formula & symmetry & case & method & remark & result & experimental value \\
\hline
tetragonal Ti₂CrCo & P4/mmm & - & r2SCAN & - & ε″ (interband, 0.5 eV) 36; ε″ (interband, 0.75 eV) 30; ε″ (interband, 1 eV) 23; ε″ (interband, 1.25 eV) 25; ε″ (interband, 1.5 eV) 26; ε″ (interband, 2 eV) 23 & - \\
rhombohedral ZnPdF₆ & R3̄ & (0001) slab, terminated by a half layer of Zn over 3 F & r2SCAN & - & offset of occupied surface levels above the VB edge 0.97 eV; isotropic surface stress f (tensile positive) -1.1 N/m & - \\
rhombohedral KGeSb & R3m & - & PBEsol & - & hole conductivity effective mass (directional harmonic mean) 0.249 m_e; G_H 18.39 GPa; E_VRH 45.30 GPa; second-order elastic constant C11 61.41 GPa; second-order elastic constant C12 16.40 GPa & - \\
orthorhombic Sb₂SiO₅ & Cmc2₁ & - & TASK & - & computed E_g^dir − E_g (TASK) 0.09 eV & - \\
β-Al₀.₇₅In₀.₂₅GaO₃–β-Al₁.₅In₀.₂₅Ga₀.₂₅O₃ heterointerface (substrate: β-Al₁.₂₅Ga₀.₇₅O₃(010)) & - & - & a dielectric-dependent hybrid + spin-orbit coupling & this method failed a lab check: barrier for holes & VBO (β-Al₀.₇₅In₀.₂₅GaO₃ − β-Al₁.₅In₀.₂₅Ga₀.₂₅O₃) 0.257 eV & - \\
hexagonal Ti₃₅Re & P6̄m2 & - & r2SCAN & - & heat of formation 0.03 eV atom⁻¹ & - \\
In & I4/mmm & - & WC & - & near-Fermi-level density of states (DOS, window half-width ≈ 0.4 eV) 0.456 states/eV per atom; second-order elastic constant C11 44.69 GPa; second-order elastic constant C12 46.99 GPa; second-order elastic constant C13 43.47 GPa; second-order elastic constant C33 41.32 GPa; second-order elastic constant C44 8.54 GPa & C11 44.5 GPa (single crystal, 293 K), C12 40.06 GPa (tetragonal, single crystal, 300 K, adiabatic), C13 41.2 GPa (tetragonal, single crystal), C33 44.4 GPa (single crystal, 293 K), C44 6.52 GPa (tetragonal, single crystal) \\
hexagonal Ta₄InC₂S & P6̄m2 & - & r2SCAN & - & volume-normalized absorption cross section of a small nanosphere in water (400–700 nm) 17 μm²/μm³; volume-normalized absorption cross section of a small nanosphere in water (700–1350 nm) 4.6 μm²/μm³ & - \\
amorphous Zr₀.₉Hf₀.₁O₂–GaN interface & - & - & r²SCAN with hybrid band edges & a learned potential made the glass; this method failed a lab check: barrier for electrons & conduction band offset (CBO, Zr₀.₉Hf₀.₁O₂ minus GaN) 1.367 eV & - \\
hexagonal Sr₃V₂O₃S₄ & P6₃ & - & r2SCAN & - & modulus of rigidity (G) 20.0 GPa; Young's modulus of elasticity 53.5 GPa; lateral contraction ratio ν 0.34; density 3.76 g cm⁻³; bulk modulus (K) 53.9 GPa; elastic anisotropy (universal index) 0.37 & - \\
trigonal ordered ZnSe₀.₁₂₅Te₀.₈₇₅ & P3m1 & -2% biaxial strain in the (10-10) plane & DD-r²SCANH & - & computed VBM–CBM gap 1.86 eV & - \\
orthorhombic VFe₂B₄ & Immm & - & r2SCAN & - & max. atomic-sphere spin moment m_s 2.15 μB & - \\
Sc2ZrCu4Si4 & Immm & - & r2SCAN & - & dip position in the reflection spectrum 700 nm; reflectance at the dip minimum 46 % & - \\
monoclinic Ta₂VWC₃ & Cm & - & LDA & - & near-Fermi-level density of states (DOS, window half-width ≈ 0.2 eV) 0.352 states/eV per atom & - \\
Ag2CdGeTe2Se2 & C2 & - & r²SCAN+rVV10 and r²SCAN & - & highest e_31,f under substrate clamping 0.25 C/m²; energy-harvesting figure of merit FOM_max 0.5 GPa & - \\
orthorhombic Sr₂SnS₄ (010)/tetragonal Ba₂HfS₄ (001) & - & - & r²SCAN+rVV10 & - & work of separation per unit area 0.45 J m-2; closest atomic contact across the interface 2.77 Å; interfacial dipole shift -0.04 eV & - \\